At the r2SCAN+rVV10 level, Hg3K2S8Si2 (space group C2) shows a unit cell volume (30 atoms) of 746.7 Å³. According to hybrid DFT (HSE06), BaCuIr2 (space group R3m) has a unit cell volume (hexagonal axes) of 270.5 Å³, a number of formula units Z of 3 and a volume per atom of 22.55 Å³. According to DFT (r2SCAN), PdSnTh (space group P63mc) has a unit cell volume (6 atoms) of 146.9 Å³ and a volume per atom of 24.48 Å³. According to DFT (r2SCAN), As2BeMn6Nb6Si3 (space group P-6) has a unit cell volume (Z = 1) of 261.7 Å³. According to r2SCAN+rVV10, In2P2Sr (space group P63/mmc) has a unit cell volume (10 atoms) of 260.6 Å³. At the DFT-PBE level, AgBaSe3Sm (space group Cmcm) shows a unit cell volume of 676.6 Å³ and a number of formula units Z of 4. At the hybrid DFT (HSE06) level, GdIr2Si2 (space group I4/mmm) shows a unit cell volume (10 atoms) of 164.6 Å³. According to DFT-PBE, AlCoF6 (space group Fm-3m) has a unit cell volume of 425.0 Å³ and a number of formula units Z of 4.